First-principles data

crystal & symmetry & method & result \\
\hline
hexagonal TiPtGa & P6₃/mmc, #194 & r²SCAN & one-dimensional rms displacement of Ti atoms at 298 K 0.080 Å; one-dimensional rms displacement of Pt atoms at 298 K 0.076 Å; one-dimensional rms displacement of Ga atoms at 298 K 0.083 Å \\
tetragonal YBi₂O₄Br & P4/mmm, #123 & r²SCAN & one-dimensional rms displacement of Y atoms at 298 K 0.077 Å; one-dimensional rms displacement of Bi atoms at 298 K 0.075 Å; one-dimensional rms displacement of O atoms at 298 K 0.085 Å; one-dimensional rms displacement of Br atoms at 298 K 0.121 Å \\
monoclinic CuMg₅O₆ & C2/m, #12 & r²SCAN & one-dimensional rms displacement of Cu atoms at 298 K 0.064 Å; one-dimensional rms displacement of Mg atoms at 298 K 0.065 Å; one-dimensional rms displacement of O atoms at 298 K 0.066 Å \\
tetragonal Sc₅SiS₄ & I4/m, #87 & r²SCAN & one-dimensional rms displacement of Sc atoms at 298 K 0.082 Å; one-dimensional rms displacement of Si atoms at 298 K 0.072 Å; one-dimensional rms displacement of S atoms at 298 K 0.075 Å \\
trigonal BaSr₂Sb₂ & P-3m1, #164 & r2SCAN+rVV10 & one-dimensional rms displacement of Ba atoms at 298 K 0.131 Å; one-dimensional rms displacement of Sr atoms at 298 K 0.132 Å; one-dimensional rms displacement of Sb atoms at 298 K 0.124 Å \\
hexagonal Mn₃Fe₂Ge₃ & P6₃/mcm, #193 & r²SCAN & one-dimensional rms displacement of Mn atoms at 298 K 0.090 Å; one-dimensional rms displacement of Fe atoms at 298 K 0.076 Å; one-dimensional rms displacement of Ge atoms at 298 K 0.077 Å \\
rhombohedral Sr₂FePdO₆ & R-3, #148 & r2SCAN+U & one-dimensional rms displacement of Sr atoms at 298 K 0.088 Å; one-dimensional rms displacement of Fe atoms at 298 K 0.067 Å; one-dimensional rms displacement of Pd atoms at 298 K 0.058 Å; one-dimensional rms displacement of O atoms at 298 K 0.102 Å \\
BaLaGaO4 & P212121 & r²SCAN & one-dimensional rms displacement of Ba atoms at 298 K 0.092 Å; one-dimensional rms displacement of La atoms at 298 K 0.072 Å; one-dimensional rms displacement of Ga atoms at 298 K 0.070 Å; one-dimensional rms displacement of O atoms at 298 K 0.101 Å \\
tetragonal Ba₂ZnGe₂OS₆ & P-42₁m, #113 & r²SCAN & one-dimensional rms displacement of Ba atoms at 298 K 0.111 Å; one-dimensional rms displacement of Zn atoms at 298 K 0.109 Å; one-dimensional rms displacement of Ge atoms at 298 K 0.093 Å; one-dimensional rms displacement of O atoms at 298 K 0.115 Å; one-dimensional rms displacement of S atoms at 298 K 0.111 Å \\
rhombohedral FeInF₆ & R-3, #148 & r2SCAN+U & one-dimensional rms displacement of Fe atoms at 298 K 0.085 Å; one-dimensional rms displacement of In atoms at 298 K 0.086 Å; one-dimensional rms displacement of F atoms at 298 K 0.120 Å \\
rhombohedral NaSmS₂ & R-3m, #166 & r²SCAN & one-dimensional rms displacement of Na atoms at 298 K 0.136 Å; one-dimensional rms displacement of Sm atoms at 298 K 0.088 Å; one-dimensional rms displacement of S atoms at 298 K 0.092 Å \\
monoclinic AgScSi₂O₆ & C2/c, #15 & r²SCAN & one-dimensional rms displacement of Ag atoms at 298 K 0.122 Å; one-dimensional rms displacement of Sc atoms at 298 K 0.068 Å; one-dimensional rms displacement of Si atoms at 298 K 0.067 Å; one-dimensional rms displacement of O atoms at 298 K 0.088 Å \\
α-potassium octahydrotriborate & - & r²SCAN & one-dimensional rms displacement of K atoms at 298 K 0.206 Å; one-dimensional rms displacement of B atoms at 298 K 0.185 Å; one-dimensional rms displacement of H atoms at 298 K 0.262 Å \\
monoclinic GaAl₃N₄ & Pm, #6 & r²SCAN & one-dimensional rms displacement of Ga atoms at 298 K 0.056 Å; one-dimensional rms displacement of Al atoms at 298 K 0.056 Å; one-dimensional rms displacement of N atoms at 298 K 0.059 Å \\
tetragonal RbZn₄As₃ & P4/mmm, #123 & r²SCAN & one-dimensional rms displacement of Rb atoms at 298 K 0.158 Å; one-dimensional rms displacement of Zn atoms at 298 K 0.132 Å; one-dimensional rms displacement of As atoms at 298 K 0.117 Å \\
tetragonal FeGa₂Se₄ & P-42m, #111 & r²SCAN & one-dimensional rms displacement of Fe atoms at 298 K 0.107 Å; one-dimensional rms displacement of Ga atoms at 298 K 0.103 Å; one-dimensional rms displacement of Se atoms at 298 K 0.103 Å \\
triclinic KScHBP₂O₉ & P-1, #2 & r²SCAN & one-dimensional rms displacement of K atoms at 298 K 0.132 Å; one-dimensional rms displacement of Sc atoms at 298 K 0.078 Å; one-dimensional rms displacement of H atoms at 298 K 0.208 Å; one-dimensional rms displacement of B atoms at 298 K 0.084 Å; one-dimensional rms displacement of P atoms at 298 K 0.075 Å; one-dimensional rms displacement of O atoms at 298 K 0.101 Å \\
A15 Nb₃Te & - & r²SCAN & one-dimensional rms displacement of Nb atoms at 298 K 0.060 Å; one-dimensional rms displacement of Te atoms at 298 K 0.063 Å \\
cubic AgCuCr₄Se₈ & F-43m, #216 & r²SCAN & one-dimensional rms displacement of Ag atoms at 298 K 0.109 Å; one-dimensional rms displacement of Cu atoms at 298 K 0.106 Å; one-dimensional rms displacement of Cr atoms at 298 K 0.093 Å; one-dimensional rms displacement of Se atoms at 298 K 0.093 Å \\
orthorhombic Cs₂PdSb₂ & Cmcm, #63 & r2SCAN+rVV10 & one-dimensional rms displacement of Cs atoms at 298 K 0.184 Å; one-dimensional rms displacement of Pd atoms at 298 K 0.174 Å; one-dimensional rms displacement of Sb atoms at 298 K 0.165 Å \\
tetragonal gadolinium thiophosphate (GdPS₄) & I4₁/acd, #142 & r²SCAN & one-dimensional rms displacement of Gd atoms at 298 K 0.099 Å; one-dimensional rms displacement of P atoms at 298 K 0.094 Å; one-dimensional rms displacement of S atoms at 298 K 0.112 Å \\
monoclinic Li₂UBr₆ & C2/m, #12 & r2SCAN+U & one-dimensional rms displacement of Li atoms at 298 K 0.230 Å; one-dimensional rms displacement of U atoms at 298 K 0.135 Å; one-dimensional rms displacement of Br atoms at 298 K 0.179 Å \\
orthorhombic CaYO(BO₃) & Pnma, #62 & r²SCAN & one-dimensional rms displacement of Ca atoms at 298 K 0.080 Å; one-dimensional rms displacement of Y atoms at 298 K 0.068 Å; one-dimensional rms displacement of B atoms at 298 K 0.075 Å; one-dimensional rms displacement of O atoms at 298 K 0.086 Å \\
monoclinic FeAs₄ & C2/m, #12 & r²SCAN & one-dimensional rms displacement of Fe atoms at 298 K 0.059 Å; one-dimensional rms displacement of As atoms at 298 K 0.067 Å \\